Computed values

Ti3Se in Cmcm | vdW-DF-cx | computed E_gap: 0.0 eV
CH7N7O4 in Pc, at 4 GPa | DD-r2SCANH | computed E_gap: 4.9 eV
Y6NiGe2 in P-62m, -2% biaxial strain in the (10-10) plane | HISS | computed E_gap: 0.0 eV
Ca4TeSF4 in Cmmm, no. 65, uniaxial strain ∥ [010]: -1.2% | vdW-DF-cx | computed E_gap: 2.5 eV
VAl2Ac3O9 in P-3m1, no. 164 | HSE | computed E_gap: 2.9 eV
C14H9IN2 in P-1, no. 2 | HSE | computed E_gap: 2.8 eV
AlGa4As3Sb2 in Imm2, no. 44, at 1 GPa | r²SCAN | computed E_gap: 0.7 eV
CaWO3 in P21/c | SCAN+rVV10 | computed E_gap: 0.0 eV